Calculated properties

crystal  symmetry  system  method  result
tetrataenite (FeNi)  -  at 4 GPa  r2SCAN  lowest q = 0 optical phonon frequency ν$_{opt}$ (minus sign if imaginary) 216.7 cm⁻¹
ZrSe$_2$S  P2$_1$/m, #11  -  r2SCAN+rVV10  B$_0$ 40 GPa